| crystal | symmetry | method | remark | result |
|---|---|---|---|---|
| Mg2CdZn2Te5 | R3m | PBEsol0 | - | unit cell volume (hexagonal axes) 931.6 Å³; number of formula units Z 3; volume per atom 31.05 Å³ |
| RuPt4 | I4/mmm | PET-MAD-S 1.6 (machine-learned potential) | - | volume of the conventional unit cell 149.4 Å³; number of atoms in the cell 10 |
| Ta₂ZrTiSi₂ | I4mm | r²SCAN+SOC | - | conventional cell volume 208.4 Å³; number of formula units Z 2 |
| TaSc₁₆Bi₁₅S₄₈ | R3 | DFT-r2SCAN | - | unit cell volume (hexagonal axes, Z = 3) 5698 Å³ |
| PbAu₂BaTe₄ | I222 | DFT-PBEsol | doubtful: it relaxed to a cell whose proportions differ from the given one's by over 8% | unit cell volume (16 atoms) 517.4 Å³; volume per atom 32.34 Å³ |
| AlPdSi | F4̄3m | DFT-r2SCAN | - | cell volume 193.8 Å³; number of atoms in the cell 12 |
| MnReB₄ | P6̄m2 | DFT-PBE | - | unit cell volume (Z = 1) 50.94 Å³ |
| NiVCaP₂ | I4̄m2 | DFT-r2SCAN | - | unit cell volume (Z = 2) 165.7 Å³; volume per atom 16.57 Å³ |